Calculated properties

DFT-r2SCAN run on RuFeCaGe2 (space group I-4m2) finished: Fe local moment = 2.61 μB, Ru local moment = 0.13 μB, Ge local moment = -0.05 μB
DFT-r2SCAN run on NpTl2O2F4 (space group C2/m) finished: Np local moment = 0.81 μB, O local moment = -0.03 μB
r2SCAN+rVV10 run on RbBeCrTe3 (space group Cmcm) finished: Cr local moment = 3.24 μB
DFT-r2SCAN run on Rh4Mn12N (space group P2/m) finished: N local moment = -0.06 μB